DFT (LDA) gives Al2RuRh4Cr [P4/mmm, no. 123] a volume of the unit cell (8 atoms) of 104.3 Å³.
DFT (r2SCAN) gives CoScSi2 [P6_3/mmc, no. 194] a cell volume V (8 atoms) of 113.4 Å³.